Computed values

When PbMgC₄N₄S₄ (I-4, no. 82) (on the lattice of MgHgC4N4S4) is calculated with r2SCAN0, the calculated E_gap is 4.3 eV.

When TiK₂OSe₂ (C2/m, no. 12) is calculated with r2SCAN+rVV10, the electron effective mass at 13° from the normal to the ab plane is 4.1 m₀, the b-axis electron effective mass is 17 m₀ and the conduction-band effective mass at 13° from the a axis is 28 m₀.

We ran BLYP on ZnCu₂GeTe₄ (Fmm2, no. 42) and found that its calculated E_gap is 0.0 eV.

We ran DFT-PBEsol on Si at the Al position in Al₂InAsSb₂ (Imm2, no. 44) (1 in 18) and found that its calculated largest gap near E_F is 0.439 eV and its calculated HOMO-LUMO gap is 0.000 eV.

We ran DFT (r2SCAN) on SnAuSc₄N (Cmcm, no. 63) and found that its mean Bader atomic volume of scandium is 11.6 Å^3, its mean Bader atomic volume of gold is 37.2 Å^3, its mean Bader atomic volume of tin is 38.8 Å^3 and its mean Bader atomic volume of nitrogen is 14.1 Å^3.

We ran r2SCAN with HSE06 band edges on interstitial H in Ca3Ti2O7 (Cmc21) (in the growth that favours it most) and found that its formation energy at the VBM for charge state +1 is -1.98 eV and its formation energy at the VBM for charge state -1 is 5.54 eV.

We ran DFT (r2SCAN) on Zr₄PbS₈ (R-3m, no. 166) and found that its net magnetization is 0.0 μB/atom.

When CaMg2S3 (P-3m1) (at 600 K) is calculated with DFT (r2SCAN), the phonon thermal conductivity is 3.9 W m-1 K-1, the k_L (no isotope scattering) is 4.0 W m-1 K-1, the κ_lat (grain size 100 nm) is 3.4 W m-1 K-1, the phonon thermal diffusivity D_ph is 1.9 mm²/s, the volumetric heat capacity at constant volume is 2.09 MJ/(m³ K) and the anharmonic phonon line width in % of frequency (heat-capacity-weighted average) is 4.0.

We ran rVV10 on NS2O (P-1) (at 8 GPa) and found that its volume per atom is 14 Å^3/atom.

We ran DFT (r2SCAN) on Zn₂Ca₅ (C2/c, no. 15) and found that its main component V_zz of the EFG tensor at Zn is -2.07 ×10²¹ V/m², its modulus of the zinc nuclear quadrupole coupling e²Qq/h is 6.10 MHz and its highest pure quadrupole resonance frequency of zinc is 1.65 MHz.

We ran DFT (r2SCAN) on V₂GdK₃O₈ (P2₁/m, no. 11) and found that its lattice vibrational free energy at 50 K is 60 meV/atom, its lattice vibrational free energy at 100 K is 58 meV/atom, its lattice vibrational free energy at 200 K is 44 meV/atom, its lattice vibrational free energy at 298 K is 21 meV/atom, its lattice vibrational free energy at 600 K is -84 meV/atom and its lattice vibrational free energy at 1000 K is -280 meV/atom.

When Zn₃Pt₄Sr₂Ge (P-4m2, no. 115) is calculated with DFT (r2SCAN), the elastic modulus c11 is 136 GPa, the elastic modulus c12 is 65.5 GPa, the elastic modulus c13 is 99.5 GPa, the elastic modulus c33 is 139 GPa, the elastic modulus c44 is 33.4 GPa and the elastic modulus c66 is 12.9 GPa.